* CrSi2-type TaGe<sub>2</sub>: r2SCAN volume of the conventional unit cell 144.3 Å³, number of formula units Z 3
* AgMgI<sub>3</sub> (R-3): PBEsol volume of the conventional unit cell (hexagonal axes, Z = 6) 998.0 Å³
* ilmenite CdTiO3 (R-3): PBE volume of the conventional unit cell (hexagonal axes) 365.3 Å³, number of formula units Z 6, volume per atom 12.18 Å³
* SrBi2NbO6 (R3): PBEsol volume of the conventional unit cell (hexagonal axes) 450.0 Å³, number of formula units Z 3